Calculated properties

DFT-r2SCAN run on ZnMg3O4 (space group P-6m2, #187) finished: magnetic moment per formula unit = 0.00 μB
PBE+U run on Sr3MnRhO6 (space group C2/c) finished: magnetic moment per formula unit = 0.00 μB
r2SCAN+rVV10 run on CsBe4As3 (space group P4/mmm) finished: magnetic moment per formula unit = 0.00 μB
r2SCAN+rVV10 run on rubidium tungstate (space group C2/m, #12) finished: magnetic moment per formula unit = 0.00 μB
PBE+D3 run on Co3YB2 (space group P6/mmm, #191) finished: magnetic moment per formula unit = 0.00 μB
r2SCAN+U run on CoSiO3 (space group Pbca) finished: magnetic moment per formula unit = 0.00 μB
DFT-r2SCAN run on NiLaH7 (space group P63/mmc, #194) finished: magnetic moment per formula unit = 0.00 μB
r2SCAN+U run on Cr2KF6 (space group P-1, #2) finished: magnetic moment per formula unit = 0.00 μB
DFT-r2SCAN run on Ta5As4 (space group I4/m, #87) finished: magnetic moment per formula unit = 0.00 μB
DFT-r2SCAN run on HfNiYN3 (space group C2/m, #12) finished: magnetic moment per formula unit = 0.00 μB
DFT (LDA) run on Co3Fe (space group P2/m, #10) finished: magnetic moment per formula unit = 7.42 μB
DFT-r2SCAN run on SnCuRu2 (space group Fm-3m, #225) finished: magnetic moment per formula unit = 1.43 μB
PBE+D3(BJ) run on WVS2Se2 (space group P3m1, #156) (remark: another spin order may be lower) finished: magnetic moment per formula unit = 0.81 μB
DFT-r2SCAN run on InNb6Si (space group F4132, #210) finished: magnetic moment per formula unit = 0.00 μB
DFT-r2SCAN run on UKS3 (space group Cmcm, #63) finished: magnetic moment per formula unit = 0.00 μB
DFT-r2SCAN run on Y2CuO4 (space group Cmce) finished: magnetic moment per formula unit = 0.00 μB